First-principles data

Crystal & Space group & Theory & Result \\
\hline
CaRhSn & #129 & HSE06 & conventional cell volume 139.2 Å³; number of formula units Z 2; volume per atom 23.20 Å³ \\
BaV6O11 & P63/mmc & HSE06 & conventional cell volume (36 atoms) 391.0 Å³ \\
CoPt & P-1 & GGA-PBEsol & conventional cell volume 51.78 Å³; number of atoms in the cell 4; volume per atom 12.95 Å³ \\
CuAlSn$_2$O$_6$ & #12 & r2SCAN+rVV10 & conventional cell volume 461.2 Å³; number of formula units Z 4 \\
Ni$_2$B$_3$ & #194 & MS-B86bl & conventional cell volume 83.08 Å³; number of formula units Z 2 \\
Nb$_6$IrGa & #200 & r²SCAN & conventional cell volume 136.8 Å³; number of atoms in the cell 8 \\
NaLiO & #216 & r²SCAN & conventional cell volume 137.8 Å³; number of formula units Z 4 \\
LiTcO$_2$F$_4$ & #113 & r2SCAN+rVV10 & conventional cell volume (16 atoms) 186.2 Å³ \\
BaY$_2$NiO$_5$ & #71 & r²SCAN & conventional cell volume 245.2 Å³; number of formula units Z 2 \\
ZnAlNS & #29 & r²SCAN & conventional cell volume (Z = 4) 228.3 Å³ \\
TlIn2Br4 & C2/m & r2SCAN+rVV10 & conventional cell volume (Z = 4) 1002 Å³ \\
Hf2GeC & P4/mmm & GGA-PBEsol & conventional cell volume 63.30 Å³; number of atoms in the cell 4 \\
titanium monosilicide & #63 & MS-PBEl & conventional cell volume 119.1 Å³; number of atoms in the cell 8; volume per atom 14.89 Å³ \\
hafnium silicate & #141 & mBEEF & conventional cell volume (Z = 4) 255.2 Å³; volume per atom 10.63 Å³ \\
La$_3$Si$_2$ & #127 & GGA-PBEsol & conventional cell volume 267.6 Å³; number of formula units Z 2 \\
InGaAsSb & Pmm2 & PBE+D3(BJ) & conventional cell volume (4 atoms) 115.9 Å³; volume per atom 28.98 Å³ \\